With r2SCAN+rVV10, we obtain for KPuSn2Br8 (P2/m, monoclinic) a unit cell volume (12 atoms) of 427.4 Å³. Calculations on RhHfTe4 (P2/m, monoclinic) with r2SCAN+rVV10 yield a unit cell volume (Z = 1) of 168.3 Å³. With DFT-PBE, we obtain for CuPt-ordered In2AsSb a unit cell volume (hexagonal axes) of 396.3 Å³ and a number of formula units Z of 3. Calculations on Na2RuO4 (P-62m) with DFT-r2SCAN yield a unit cell volume of 90.02 Å³ and a number of atoms in the cell of 7. Calculations on Co2Si-type dinickel germanide with PET-OMat-S (machine-learned potential) yield a unit cell volume (12 atoms) of 142.8 Å³ and a volume per atom of 11.90 Å³. With vdW-DF2, we obtain for PbSnSSe (R3m) a unit cell volume (hexagonal axes) of 740.5 Å³ and a number of atoms in the cell of 24. Calculations on U3Si (I4/mmm) with r2SCAN-L yield a unit cell volume of 311.1 Å³ and a number of formula units Z of 4. With MACE-MPA-0 (machine-learned potential), we obtain for HgTe (P42/mnm) a unit cell volume of 314.8 Å³ and a number of formula units Z of 4. With PBE0, we obtain for potassium sulfhydrate (I4mm, tetragonal) a unit cell volume (Z = 2) of 156.3 Å³. With DFT-PBE, we obtain for Ba4PtBi2 (I-42d, tetragonal) a unit cell volume (28 atoms) of 1137 Å³. Calculations on TaNbP2O10 (Pm, monoclinic) with DFT-r2SCAN yield a unit cell volume of 172.5 Å³ and a number of formula units Z of 1. With DFT-r2SCAN, we obtain for ordered Ba0.5Ca1.5La3Sc2Mg3Ge5H3 (P4mm, tetragonal) a unit cell volume (36 atoms) of 776.2 Å³ and a volume per atom of 21.56 Å³. Calculations on Sc2IrPt3Ga2 (Pn-3m, cubic) with DFT-PBE yield a unit cell volume (16 atoms) of 259.2 Å³. With LAK, we obtain for ordered Si0.5Ge0.5 (P-3m1, trigonal) a unit cell volume (12 atoms) of 265.7 Å³. Calculations on GaAlNSb (P3m1) with DFT-PBE yield a unit cell volume (Z = 3) of 221.3 Å³ and a volume per atom of 18.45 Å³. Calculations on LiCNS (P63mc, hexagonal) with DFT-PBEsol yield a unit cell volume of 162.4 Å³ and a number of atoms in the cell of 8. With DFT-r2SCAN, we obtain for V6MoRh (Cmmm, orthorhombic) a unit cell volume of 215.5 Å³, a number of atoms in the cell of 16 and a volume per atom of 13.47 Å³. Calculations on PbCdS2O6 (Pm, monoclinic) with DFT-PBEsol yield a unit cell volume (10 atoms) of 134.6 Å³ and a volume per atom of 13.46 Å³. With r2SCAN+U, we obtain for Rb2NpI4Cl2 (C2/m) a unit cell volume (18 atoms) of 738.9 Å³. With DFT-PBE, we obtain for Hf2SeSCl4 (P4/mmm, tetragonal) a unit cell volume (16 atoms) of 509.5 Å³. With DFT-r2SCAN, we obtain for Ba2Ca3O5 (P3) a unit cell volume of 1208 Å³ and a number of formula units Z of 7. With DFT-PBEsol, we obtain for AgCl (P63mc) a unit cell volume (4 atoms) of 101.7 Å³ and a volume per atom of 25.43 Å³. With DFT-HSE06, we obtain for Hf2Ir (I4/mcm, tetragonal) a unit cell volume (12 atoms) of 240.0 Å³ and a volume per atom of 20.00 Å³. With PET-OMat-S (machine-learned potential), we obtain for PtRu3 (Pm-3m, cubic) a unit cell volume of 56.66 Å³, a number of formula units Z of 1 and a volume per atom of 14.17 Å³.